formula; symmetry; functional; remark; result
Cu2 Hf1 Se3; P2₁/m; PET-OMat-S (machine-learned potential); -; unit cell volume (12 atoms) 259.2 Å³
Ni2 Si2 Zn1; C2/m; DFT-PBEsol; -; unit cell volume (Z = 2) 134.5 Å³
wurtzite lithium bromide; -; DFT-PBE; -; conventional cell volume (4 atoms) 103.7 Å³
O7 Sb2 V2; P2₁/c; r2SCAN+U; -; "unit cell volume 353.3 Å³; number of atoms in the cell 22"
Lu1 S6 Zr3; C2/m; DFT-r2SCAN; -; "cell volume 422.2 Å³; number of formula units Z 2"
Mn5 O13 Sr5; P4/m; PET-OMat-S (machine-learned potential); not the ground state; "volume of the conventional unit cell 297.7 Å³; number of atoms in the cell 23"
NaNbO2; R3m; DFT-r2SCAN; -; "volume of the conventional unit cell (hexagonal axes) 131.7 Å³; number of atoms in the cell 12"
ordered Hf₀.₈Zr₀.₂N; I4/m; DFT-PBEsol; -; "unit cell volume (20 atoms) 229.6 Å³; volume per atom 11.48 Å³"
AgCuS; P63/mmc; DFT-HSE06; -; "volume of the conventional unit cell 100.6 Å³; number of formula units Z 2; volume per atom 16.77 Å³"
F1 Li7 N2; Cm; DFT-r2SCAN; -; "volume of the conventional unit cell 220.6 Å³; number of formula units Z 2; volume per atom 11.03 Å³"
Bi1 Pb2 Rb1 Se4; Pmm2; r2SCAN+rVV10; -; unit cell volume (Z = 1) 243.1 Å³
In4GaAs3Sb2; R3m; optB88-vdW; -; "unit cell volume (hexagonal axes) 949.7 Å³; number of formula units Z 3"